Tl2PdHg2Cl8 (C2/m, #12), Cd-for-Tl substitution, 1/4 substitution by PBEsol+DMFT -> largest screened d-shell local moment in the paramagnetic phase 0.668 μ_B, largest equal-time local magnetic moment of any d shell 0.870 μ_B
SrMoNiP2 (I-4m2, #119), neutral vacancy on the Ni sublattice, 25-site supercell by PBEsol+DMFT -> largest screened d-shell local moment in the paramagnetic phase 0.161 μ_B, largest equal-time local magnetic moment of any d shell 1.763 μ_B
PdAu2In (Fm-3m) by PBEsol+DMFT -> largest screened d-shell local moment in the paramagnetic phase 0.015 μ_B, largest equal-time local magnetic moment of any d shell 0.650 μ_B, ratio of the quasiparticle effective mass to the band mass 1.012
IrCo3Ag3Cu (P-4m2, #115) by PBEsol+DMFT -> largest screened d-shell local moment in the paramagnetic phase 1.727 μ_B, largest equal-time local magnetic moment of any d shell 1.907 μ_B